Crystal	Space group	Theory	Spin-only magnetisation [T]
rhombohedral Y<sub>2</sub>FeB	#160	r2SCAN+SOC	0.15
Y2Fe3CoSi4	P-4m2	r2SCAN+SOC	0.35
rhombohedral Sc<sub>3</sub>MnCo<sub>8</sub>	#160	r2SCAN+SOC	1.06
orthorhombic Mn<sub>3</sub>Co<sub>4</sub>Ge<sub>6</sub>	#35	r2SCAN+SOC	0.70
monoclinic CrCoNi<sub>3</sub>	#11	r2SCAN+SOC	0.68
Sc6FeS2	P-62m	r2SCAN+SOC	0.12
Pb2MnV2O8(OH)	P21/m	r2SCAN+SOC	0.24
tetragonal Ni<sub>4</sub>Al	#87	r2SCAN+SOC	0.33